At the r²SCAN with HSE06 band edges level, silicon substituting for boron ($\mathrm{Si_{B}}$) in B1 Ba3 O3 P1 (space group No. 194) (in the growth that favours it most) shows an energy of defect formation with the Fermi level at the gap centre of 1.69 eV.

According to r²SCAN with HSE06 band edges, a gallium-site vacancy ($\mathrm{V_{Ga}}$) in ordered Ga$_{0.5}$Al$_{0.5}$N (space group No. 156) (in the growth that favours it most) has an energy of defect formation with the Fermi level at the gap centre of 6.76 eV.

According to r²SCAN with HSE06 band edges, a titanium-site vacancy ($\mathrm{V_{Ti}}$) in MgAgAs-type TiPtGe (in the growth that favours it most) has an energy of defect formation with the Fermi level at the gap centre of 2.07 eV.

According to r²SCAN+rVV10 with HSE06 band edges, lithium substituting for cadmium ($\mathrm{Li_{Cd}}$) in ordered Hg$_{0.5}$Cd$_{0.5}$Te$_{0.5}$Se$_{0.5}$ (space group No. 160) (in the growth that favours it most) has an energy of defect formation with the Fermi level at the gap centre of 0.17 eV.

According to r²SCAN with HSE06 band edges, Al on Si's site in MgSi2B12 (space group Pnma) (site 4c at 0.08 0.25 0.87, in the growth that favours it most) has an energy of defect formation with the Fermi level at the gap centre of 2.09 eV.

At the r²SCAN+rVV10 with HSE06 band edges level, a selenium-site vacancy ($\mathrm{V_{Se}}$) in tin selenohypodiphosphate (space group No. 14) (site 4e at 0.1 0.19 0.94, in the growth that favours it most) shows an energy of defect formation with the Fermi level at the gap centre of 0.52 eV.

According to r²SCAN+rVV10 with HSE06 band edges, a cadmium self-interstitial ($\mathrm{Cd_{i}}$) in ordered Hg$_{0.25}$Cd$_{0.75}$Te (space group No. 215) (in the growth that favours it most) has an energy of defect formation with the Fermi level at the gap centre of 1.12 eV.

At the r²SCAN+rVV10 with HSE06 band edges level, an oxygen antisite on the selenium site ($\mathrm{O_{Se}}$) in bismuth oxyselenide (space group No. 15) (in the growth that favours it most) (remark: further charges may be stable) shows an energy of defect formation with the Fermi level at the gap centre of 0.62 eV.

According to r²SCAN with HSE06 band edges, a cadmium self-interstitial ($\mathrm{Cd_{i}}$) in Be2 Cd1 Se3 (space group No. 43) (in the growth that favours it most) has an energy of defect formation with the Fermi level at the gap centre of 3.75 eV.

According to r²SCAN with HSE06 band edges, Al on Si's site in Ag2MgSiS4 (space group I-4) (in the growth that favours it most) has an energy of defect formation with the Fermi level at the gap centre of 0.19 eV.

According to r²SCAN+rVV10 with HSE06 band edges, a selenium antisite on the cadmium site ($\mathrm{Se_{Cd}}$) in ordered CdSe$_{0.2}$S$_{0.8}$ (space group No. 160) (site 3a at 0 0 0.8, in the growth that favours it most) (remark: further charges may be stable) has an energy of defect formation with the Fermi level at the gap centre of 1.82 eV.

According to r²SCAN with HSE06 band edges, magnesium substituting for scandium ($\mathrm{Mg_{Sc}}$) in scandium(III) selenide (space group No. 12) (site 2d at 0 0.5 0.5, in the growth that favours it most) has an energy of defect formation with the Fermi level at the gap centre of 0.13 eV.

At the r²SCAN+rVV10 with HSE06 band edges level, magnesium substituting for gallium ($\mathrm{Mg_{Ga}}$) in Ga1 In1 S3 (space group No. 36) (in the growth that favours it most) (remark: further charges may be stable) shows an energy of defect formation with the Fermi level at the gap centre of 0.93 eV.

According to r²SCAN with HSE06 band edges, silicon substituting for gallium ($\mathrm{Si_{Ga}}$) in alpha-quartz-type gallium arsenate (in the growth that favours it most) has an energy of defect formation with the Fermi level at the gap centre of -0.07 eV.

According to r²SCAN+rVV10 with HSE06 band edges, a fluorine-site vacancy ($\mathrm{V_{F}}$) in C$_{32}$H$_{22}$F$_{10}$N$_{2}$O$_{6}$ (space group No. 2) (site 2i at 0.4 0.01 0.69, in equilibrium with the phases into which the crystal would decompose) has an energy of defect formation with the Fermi level at the gap centre of 1.62 eV.

At the r²SCAN with HSE06 band edges level, interstitial H in Ba2TiOF6 (space group Cc) (in the growth that favours it most) (remark: further charges may be stable) shows an energy of defect formation with the Fermi level at the gap centre of -0.52 eV.

At the r²SCAN with HSE06 band edges level, an oxygen-site vacancy ($\mathrm{V_{O}}$) in C1 N2 O2 Sm2 (space group No. 164) (in the growth that favours it most) (remark: further charges may be stable) shows an energy of defect formation with the Fermi level at the gap centre of 0.96 eV.

According to r²SCAN with HSE06 band edges, nitrogen substituting for sulfur ($\mathrm{N_{S}}$) in Cu10 S13 Te4 (space group No. 8) (site 2a at 0.96 0 0.22, in the growth that favours it most) (remark: further charges may be stable) has an energy of defect formation with the Fermi level at the gap centre of 3.27 eV.

At the r²SCAN with HSE06 band edges level, Se vacancy in Cu2SiSe3 (space group Cc) (site 4a at 0.38 0.42 0.12, in the growth that favours it most) (remark: further charges may be stable) shows an energy of defect formation with the Fermi level at the gap centre of 1.56 eV.

At the r²SCAN+rVV10 with HSE06 band edges level, fluorine substituting for sulfur ($\mathrm{F_{S}}$) in 3R-molybdenum sulfide selenide (space group No. 160) (in the growth that favours it most) shows an energy of defect formation with the Fermi level at the gap centre of 1.41 eV.

At the r²SCAN with HSE06 band edges level, a germanium antisite on the beryllium site ($\mathrm{Ge_{Be}}$) in As2 Be1 Ge1 (space group No. 122) (in the growth that favours it most) (remark: further charges may be stable) shows an energy of defect formation with the Fermi level at the gap centre of 1.32 eV.

At the r²SCAN with HSE06 band edges level, fluorine substituting for oxygen ($\mathrm{F_{O}}$) in bismuth dioxide (space group No. 15) (site 8f at 0.18 0.44 0.66, in equilibrium with the phases into which the crystal would decompose) (remark: further charges may be stable) shows an energy of defect formation with the Fermi level at the gap centre of 0.01 eV.

According to r²SCAN with HSE06 band edges, an iron-site vacancy ($\mathrm{V_{Fe}}$) in full-Heusler Fe$_{2}$TiSi (in the growth that favours it most) (remark: further charges may be stable) has an energy of defect formation with the Fermi level at the gap centre of 0.23 eV.

At the r²SCAN with HSE06 band edges level, a sulfur-site vacancy ($\mathrm{V_{S}}$) in Ag2 Bi1 S4 Sb1 (space group No. 74) (site 8h at 0 0.0 0.75, in the growth that favours it most) (remark: further charges may be stable; By its imaginary polar vibration the perfect crystal would distort at 0 K, and these numbers are for the undistorted form) shows an energy of defect formation with the Fermi level at the gap centre of 0.69 eV.